Simulation summary

Ba$_{2}$SbSn$_{3}$ (space group Fmmm); r²SCAN; electrons per atom (filled shells, Sb 5s): 1.8; band centre from the Fermi level (filled shells, Sb 5s): -9.26 eV; electrons per atom (filled shells, Sb 5p): 3.8; band centre from the Fermi level (filled shells, Sb 5p): -2.68 eV
MgMn$_{2}$NaO$_{4}$ (space group P$\bar{1}$); HSE; calculated least direct gap: 3.22 eV
copper(I) tetrachloroaluminate (space group P$\bar{4}$2c), free holes; r2SCAN + spin-orbit coupling (remark: The holes are so heavy that they may hop rather than move in bands, which the calculation assumes); Seebeck coefficient at 300 K (doping 1e+18 per cm³): 711 μV/K; Seebeck coefficient at 300 K (doping 1e+19 per cm³): 513 μV/K; Seebeck coefficient at 300 K (doping 1e+20 per cm³): 317 μV/K; Seebeck coefficient at 300 K (doping 1e+21 per cm³): 140 μV/K
D019 Co$_{3}$Mo (space group P6$_{3}$/mmc), $\mathrm{Ta_{Co}}$ center, 1 in 18; r²SCAN; density of states within about 0.4 eV of the Fermi level: 0.785 states/eV per atom; spin polarisation near the Fermi level: 2.07 %; largest spin moment on one atom: 1.102 μB